Calculated properties

## Ca3SbBrCl2 (P4/mmm)
r²SCAN+D4 results
calculated smallest valence-to-conduction band gap at the same k-point: 2.020 eV